DFT (r2SCAN) run on Ru2ZnSi (space group Cmcm) finished: E_hull = 31 meV/atom, cohesive energy (E_coh) = 5.06 eV per atom, DOS at the Fermi level = 0.41 per eV per atom, unrenormalised electronic heat capacity coefficient = 3.88 mJ/(mol K²), ρ = 9.17 g/cm³
PBEsol+DMFT run on Ti4C2SnPb (space group P2/m, #10) finished: γ = 14.280 mJ/(mol K²)
r²SCAN+rVV10 run on amorphous arsenic-tellurium-selenium (26 at.% As, 40 at.% Te and 34 at.% Se) (remark: a learned potential made the glass) finished: lattice vibrational entropy at 300 K = 5.57 k_B per atom, zero-point vibrational energy (ZPVE) = 21.7 meV/atom
PBEsol+DMFT run on TiTaW2Si2 (space group Fmm2, #42) finished: γ = 11.592 mJ/(mol K²)
DFT (r2SCAN) run on Ti7Ni6 (space group R-3m, #166) finished: E_hull = 23 meV/atom, cohesive energy (E_coh) = 5.02 eV per atom, DOS at the Fermi level = 1.02 per eV per atom, unrenormalised electronic heat capacity coefficient = 31.3 mJ/(mol K²), ρ = 6.50 g/cm³
DFT (r2SCAN) run on Ta4CoZn (space group P4/mcc) finished: E_hull = 37 meV/atom, cohesive energy (E_coh) = 6.44 eV per atom, DOS at the Fermi level = 0.81 per eV per atom, unrenormalised electronic heat capacity coefficient = 11.46 mJ/(mol K²), ρ = 14.67 g/cm³, formation enthalpy with spin-orbit coupling = -0.113 eV per atom
PBEsol+DMFT run on AlB2-type chromium diboride (CrB2), +3% biaxial strain in the (0001) plane, other dimensions held finished: γ = 15.552 mJ/(mol K²) [experiment: unstrained CrB2 (P6/mmm): Sommerfeld coefficient = 13.59 mJ/(mol K²)]
DFT (r2SCAN) run on Sr3Ru2Sn7 (space group Cmmm, #65) finished: E_hull = 51 meV/atom, cohesive energy (E_coh) = 3.83 eV per atom, DOS at the Fermi level = 0.60 per eV per atom, unrenormalised electronic heat capacity coefficient = 16.9 mJ/(mol K²), ρ = 6.71 g/cm³, formation enthalpy with spin-orbit coupling = -0.431 eV per atom
r²SCAN+rVV10 run on Y2Te (space group Pnma) finished: E_hull = 48 meV/atom, cohesive energy (E_coh) = 4.75 eV per atom, DOS at the Fermi level = 0.70 per eV per atom, unrenormalised electronic heat capacity coefficient = 4.95 mJ/(mol K²), ρ = 5.89 g/cm³, formation enthalpy with spin-orbit coupling = -1.018 eV per atom
DFT (r2SCAN) run on LaY3Ga4 (space group P4/mmm, #123) finished: E_hull = 115 meV/atom, cohesive energy (E_coh) = 4.09 eV per atom, DOS at the Fermi level = 0.45 per eV per atom, unrenormalised electronic heat capacity coefficient = 8.48 mJ/(mol K²), ρ = 5.98 g/cm³
DFT (r2SCAN) run on BaSrAl4O8 (space group Imm2, #44) finished: CV at 50 K = 43 J/(mol K), CV at 100 K = 104 J/(mol K), CV at 200 K = 189 J/(mol K), CV at 298 K = 244 J/(mol K), CV at 600 K = 312 J/(mol K), CV at 1000 K = 335 J/(mol K)
DFT (r2SCAN) run on La6FeAg2 (space group P21/c, #14) finished: E_hull = 97 meV/atom, cohesive energy (E_coh) = 3.80 eV per atom, DOS at the Fermi level = 1.07 per eV per atom, unrenormalised electronic heat capacity coefficient = 22.77 mJ/(mol K²), ρ = 6.49 g/cm³
r²SCAN+rVV10 run on PaOTe (space group P4/nmm, #129) finished: E_hull = 0.0 meV/atom, cohesive energy (E_coh) = 6.59 eV per atom, DOS at the Fermi level = 0.47 per eV per atom, unrenormalised electronic heat capacity coefficient = 3.30 mJ/(mol K²), ρ = 9.51 g/cm³, formation enthalpy with spin-orbit coupling = -2.522 eV per atom
DFT (r2SCAN) run on Cu5Zn2 (space group C2/c, #15) finished: E_hull = 8 meV/atom, cohesive energy (E_coh) = 3.27 eV per atom, DOS at the Fermi level = 0.24 per eV per atom, unrenormalised electronic heat capacity coefficient = 4.06 mJ/(mol K²), ρ = 8.88 g/cm³
PBEsol+DMFT run on HfVSe4 (space group P-3m1, #164), 1 + 1 superlattice finished: γ = 27.348 mJ/(mol K²)
PBEsol+DMFT run on β′-TaRu, -1.5% uniaxial strain along [001] finished: γ = 5.060 mJ/(mol K²)
PET-MAD, harmonic, on a structure that the potential relaxed and DFT didn't run on AgTiVO5 (space group Pnma, #62) finished: ω_upper/ω_lower of the lowest phonon gap (MLIP, 1 if none) = 1.36, zero-point energy from a machine-learned potential = 64.0 meV/atom, vibrational entropy at 298 K from a machine-learning potential = 184.8 J/(mol K)
DFT (r2SCAN) run on YNi4As2 (space group P42/mnm) finished: CV at 50 K = 39.9 J/(mol K), CV at 100 K = 105.7 J/(mol K), CV at 200 K = 151.9 J/(mol K), CV at 298 K = 163.8 J/(mol K), CV at 600 K = 171.5 J/(mol K), CV at 1000 K = 173.6 J/(mol K)
DFT (r2SCAN) run on RbCuO2 (space group Cmcm, #63) finished: lattice vibrational entropy at 50 K = 15.6 J/(mol K), lattice vibrational entropy at 100 K = 40.4 J/(mol K), lattice vibrational entropy at 200 K = 79.6 J/(mol K), lattice vibrational entropy at 298 K = 108.8 J/(mol K), lattice vibrational entropy at 600 K = 170.4 J/(mol K), lattice vibrational entropy at 1000 K = 219.2 J/(mol K)
DFT (r2SCAN) run on EuNi2GeSi (space group I4mm) finished: E_hull = 22 meV/atom, cohesive energy (E_coh) = 4.65 eV per atom, DOS at the Fermi level = 0.89 per eV per atom, unrenormalised electronic heat capacity coefficient = 10.50 mJ/(mol K²), ρ = 7.59 g/cm³
r²SCAN+rVV10 run on amorphous ITZO (In:Zn:Sn = 46:35:19) (remark: a learned potential made the glass) finished: lattice vibrational entropy at 300 K = 2.68 k_B per atom, zero-point vibrational energy (ZPVE) = 60.8 meV/atom
r²SCAN+rVV10 run on AgCd2InS4 (space group I-42m) finished: CV at 50 K = 72.8 J/(mol K), CV at 100 K = 120.8 J/(mol K), CV at 200 K = 169.6 J/(mol K), CV at 298 K = 184.8 J/(mol K), CV at 600 K = 195.2 J/(mol K), CV at 1000 K = 198.4 J/(mol K)
PBEsol+DMFT run on NiCuAsO (space group P4/nmm, #129) finished: γ = 11.272 mJ/(mol K²)
r²SCAN+rVV10 run on SrNi (space group R-3m, #166) finished: E_hull = 8 meV/atom, cohesive energy (E_coh) = 3.44 eV per atom, DOS at the Fermi level = 0.44 per eV per atom, unrenormalised electronic heat capacity coefficient = 2.08 mJ/(mol K²), ρ = 4.32 g/cm³
r²SCAN+rVV10 run on SrSbAs (space group P21/m, #11) finished: E_hull = 0.0 meV/atom, cohesive energy (E_coh) = 3.49 eV per atom, DOS at the Fermi level = 0.27 per eV per atom, unrenormalised electronic heat capacity coefficient = 1.89 mJ/(mol K²), ρ = 5.51 g/cm³, formation enthalpy with spin-orbit coupling = -0.888 eV per atom
DFT (r2SCAN) run on Ta3Mn (space group P4/mmm, #123) finished: E_hull = 51 meV/atom, cohesive energy (E_coh) = 6.79 eV per atom, DOS at the Fermi level = 0.61 per eV per atom, unrenormalised electronic heat capacity coefficient = 5.72 mJ/(mol K²), ρ = 15.36 g/cm³, formation enthalpy with spin-orbit coupling = -0.030 eV per atom
PBEsol+DMFT run on Co3Pt (space group Pm-3m, #221) finished: γ = 61.32 mJ/(mol K²)
PBEsol+DMFT run on Mg2Ni3Si Laves phase, -3% uniaxial strain along [0001] finished: γ = 6.078 mJ/(mol K²)
DFT (r2SCAN) run on Sr2Pd2Ga3 (space group C2/m, #12) finished: E_hull = 77 meV/atom, cohesive energy (E_coh) = 3.54 eV per atom, DOS at the Fermi level = 0.40 per eV per atom, unrenormalised electronic heat capacity coefficient = 6.58 mJ/(mol K²), ρ = 5.96 g/cm³
r²SCAN+rVV10 run on Ba2Pt (space group R-3m) finished: E_hull = 0.0 meV/atom, cohesive energy (E_coh) = 4.19 eV per atom, DOS at the Fermi level = 0.44 per eV per atom, unrenormalised electronic heat capacity coefficient = 3.09 mJ/(mol K²), ρ = 5.86 g/cm³, formation enthalpy with spin-orbit coupling = -0.619 eV per atom
harmonic phonons (r²SCAN+U, with PBEsol+U's Born charges) run on SrAc2MoO6 (space group P21/c), element: Sr finished: ratio of upper to lower edge of the lowest phonon band gap (r2SCAN+U, 1 if no gap) = 1.04, E_ZPE (r²SCAN+U) = 50.7 meV/atom, vibrational entropy at 298 K (r2SCAN+U) = 261 J/(mol K), CV at 298 K (harmonic, r²SCAN+U) = 210 J/(mol K), phonon band centre of Sr (r2SCAN with a Hubbard U correction) = 167 cm-1, mean force constant of the strontium sublattice at the r²SCAN+U level = 167 N/m
PBEsol+DMFT run on FeCoAl2 (space group I41/amd, #141) finished: γ = 15.988 mJ/(mol K²)